{"compound": "ZnSe", "space_group": "R3m", "method": "Stillinger-Weber (force field)", "unit cell volume (hexagonal axes) [Å³]": 409.9, "number of formula units Z": 9}
{"compound": "PdNiGe2", "space_group": "P21/m, no. 11", "method": "MACE-MPA-0 (machine-learned potential)", "volume of the unit cell [Å³]": 121.2, "number of formula units Z": 2}
{"compound": "Ti2AuAl3", "space_group": "P63/mmc", "method": "DFT-r2SCAN", "volume of the unit cell [Å³]": 192.5, "number of formula units Z": 2}
{"compound": "Ir4Sb3AsS4", "space_group": "R3", "method": "DFT-r2SCAN", "conventional cell volume (hexagonal axes, Z = 3) [Å³]": 652.9, "volume per atom [Å³]": 18.14}
{"compound": "La2AsBi", "space_group": "R-3m, no. 166", "method": "PET-OMat-S (machine-learned potential)", "unit cell volume (hexagonal axes, Z = 3) [Å³]": 397.4}
{"compound": "Zr5Ni2Au", "space_group": "P-4m2", "method": "DFT-PBEsol", "unit cell volume (Z = 1) [Å³]": 144.5, "volume per atom [Å³]": 18.06}
{"compound": "SnSi2O6", "space_group": "C2, no. 5", "method": "MACE-MPA-0 (machine-learned potential)", "cell volume (Z = 2) [Å³]": 268.1, "volume per atom [Å³]": 14.90}
{"compound": "In4AlSb5", "space_group": "Imm2, no. 44", "method": "DFT-PBEsol", "volume of the unit cell [Å³]": 670.3, "number of formula units Z": 2, "volume per atom [Å³]": 33.51}